Simulation summary

r2SCAN gives tetragonal Ga₂Mg₃ [P4/mbm, #127] a reflectivity at 450 nm of 73 %, a reflectivity at 550 nm of 76 %, a reflectivity at 633 nm of 82 % and a reflectivity at 650 nm of 82 %.
evGW0@PBEsol predicts that orthorhombic BaMg₂O₃ [Immm, #71] has a calculated minimum direct band gap of 5.412 eV.
HSE06 gives triclinic Ag₂GeNiS₄ [P1, #1] a calculated lowest direct bandgap of 1.90 eV.
HSE06 predicts that rhombohedral Rh₄Sc₂SnZn [R3̄m, #166] has a calculated Eg of 0.00 eV.
r2SCAN gives Sc3Nb2Ge3 [P63/mcm] a calculated density of 6.03 g/cm3, a formation energy with respect to competing phases of 4 meV per atom, an E_coh per atom of 5.36 eV per atom and a total DOS at the Fermi energy of 0.57 per eV per atom.
r²SCAN+rVV10 predicts that monoclinic Ba₂Se₄Si [P2₁/m, #11] (600 K) has an intragranular κ_lat along the a axis (grain size 100 nm) of 0.41 W/(m K), an intragranular κ_lat along the b axis (grain size 100 nm) of 0.47 W/(m K) and a κL along c in a single 100 nm grain of 0.46 W/(m K).
r²SCAN+rVV10 gives IrO₂(100)/tetragonal ZrO₂(100) a shortest film–substrate distance of 1.93 Å and an interfacial dipole of 2.03 eV.
HSE06 gives rhombohedral Br₆CaK₂Mn [R3̄, #148] a calculated lowest direct bandgap of 5.22 eV.
r²SCAN+rVV10 predicts that C12H20CuN10O6 [P-1] has a net magnetization of 0.02 Bohr magnetons per atom.
r2SCAN predicts that tetragonal MgN₂Ta [P4/mmm, #123] has a cell parameter a of 3.084 Å, a lattice parameter c of 4.262 Å, a calculated density of 9.554 g/cm3 and a mean NN distance of 2.131 Å.
PBEsol predicts that orthorhombic Cd₄Pd₃ [Immm, #71] has a calculated density of 10.68 g/cm3, a mean NN distance of 2.807 Å, a cell parameter a of 3.045 Å, a cell parameter along the b axis of 3.620 Å, a lattice parameter c of 21.71 Å and a ⟨dNN⟩ (Cd site, 12-fold coordination) of 2.919 Å.
PBEsol+D3 gives tetragonal MgPRb [P4/nmm, #129] a reciprocal of the direction-averaged inverse hole effective mass of 0.700 m0.
r²SCAN+SOC predicts that monoclinic Ag₂BaCl₆K₂ [C2/m, #12] has a spin splitting ΔEVB of 0.00 meV, a VB spin-splitting coefficient α of 0.00 eV Å, a spin splitting of the conduction band of 0.00 meV and a conduction-band spin-splitting coefficient α of 0.00 eV Å.
HSE06 predicts that tetragonal Cl₄La₃NpO₄ [P4mm, #99] has a calculated lowest direct bandgap of 2.94 eV.
r²SCAN+rVV10 predicts that Cs4SrSn3Se9 [R3] has a G of 11 GPa and a tensile modulus of 28 GPa.
r2SCAN gives monoclinic Ga₇Li₂ [Cm, #8] a G of 45 GPa and a tensile modulus of 106 GPa.
HSE06, on the structure from r²SCAN gives monoclinic AuCs₂O₄P [C2/m, #12] an electronic contribution to the relative permittivity at the HSE06 level of 2.49.
r2SCAN predicts that an Al interstitial in non-crystalline Y₄₀O₆₀ (Δμ_Al = 0 (fcc Al), εF = ε_VBM, site-averaged) (remark: the same calculation in HSE06 failed its lab check; a learned potential made the glass) has a formation energy E^f[X^q] at q = +3 of -8.33 eV, a formation energy E^f[X^q] at q = +2 of -4.70 eV and a formation energy E^f[X^q] at q = +1 of -1.77 eV.
r2SCAN predicts that tetragonal In₄MgRh [I4/mcm, #140] has a bare plasma frequency ωpl of 4.31 eV, a root mean square (RMS) electron velocity on the Fermi surface of 6.01 ×10⁵ m/s, a product of electrical resistivity ρ and carrier mean free path λ of 17.0 ×10⁻¹⁶ Ω m², a ħω_p,min of 4.10 eV, an ωp,max of 4.70 eV and a ρλ along the most favorable axis of 14.8 ×10⁻¹⁶ Ω m².
r²SCAN with hybrid band edges gives a GaN channel with a Ta₀.₉Ca₀.₁O₂.₃₅ dielectric (remark: a learned potential made the glass; this method failed a lab check: barrier for electrons) a conduction band offset (Ta₀.₉Ca₀.₁O₂.₃₅ relative to GaN) of 1.472 eV.
r²SCAN+rVV10 shifted to the HSE06 gap gives SrHoInBr6 [P-31c] a refractive index for 589 nm light polarised normal to the c axis of 1.96 and a refractive index along the c axis at 589 nm of 1.94.
r2SCAN predicts that the (101) facet of tetragonal As₄BeSn₂Zn [I4̄, #82] (outermost layer half a plane of Zn, subsurface As) has an average surface energy of 0.83 J m⁻² and a mean tensile surface stress τ (in-plane average) of 1.0 N/m.
r2SCAN predicts that cubic AlCrMnV [F4̄3m, #216] has a σ_abs/V for a small spherical nanoparticle in water at λ = 400–700 nm of 10 μm²/μm³ and a σ_abs/V for a small spherical nanoparticle in water at λ = 700–1350 nm of 3.7 μm²/μm³.
r²SCAN with HSE06 band edges predicts that F on O's site in Ba2SrO3 [Immm] (site 4j at 0.5 0 0.15, in the growth that favours it most) (remark: further charges may be stable) has a defect formation energy of the +1 charge state for EF at the valence band edge of -2.98 eV.